First-principles data

According to r2SCAN+D4, Br4ClSb [Pmmn] has a D_calc of 3.69 g/cm^3.
At the DFT (r2SCAN) level, UScTc2 [R-3m] shows a cell volume per atom of 18.8 Å³/atom.
According to DFT (r2SCAN), Mo3N4Nb [P-6m2] has a cell volume per atom of 10.2 Å³/atom.
At the r2SCAN+rVV10, averaged at 300 K level, Lu2CCl2 [R-3m] shows a mean hole effective mass m_h* of 2.38 mₑ.
At the r2SCAN+rVV10 level, cubic F6K2Si [Fm-3m] shows a D_calc of 2.92 g/cm^3, a decomposition energy ΔE_d (compound minus competing phases) of 5 meV atom⁻¹ and a cohesive energy E_c of 4.79 eV per atom. Experiment gives it a density of 2.665 g/cm³ (hieratite, synthetic).
At the DFT (PBEsol) level, S2SbTa [P-6m2] shows a lowest q = 0 optical phonon frequency ν_opt (minus sign if imaginary) of 43.84 cm^-1.
At the PBE+D3 level, Cd substituting for Li in LiAuS [Fddd] (1 in 8) (remark: doubtful: it includes the strain energy of another functional's geometry) shows a substitution energy of 2.42 eV.
At the r2SCAN+rVV10 level, Ca2PtZnGe2 [P-6m2] shows a D_calc of 6.23 g/cm^3, a decomposition energy ΔE_d (compound minus competing phases) of 56 meV atom⁻¹, a cohesive energy E_c of 4.14 eV per atom and a D(E_F) of 0.70 per eV per atom.